## Si-I, substitutional S atom next to a substitutional Sn atom (S_Si–Sn_Si)
HSE06 results
total spin moment for q = +2: 0 μB
total spin moment for q = +1: 1 μB
total spin moment for q = 0: 0 μB

## GdBi₂O₄I (space group P4/mmm, #123), T = 600 K
r2SCAN results
phonon thermal conductivity along the a axis: 3.7 W/m·K
κ_L along b: 3.7 W/m·K
κ_ph ∥ c: 0.72 W/m·K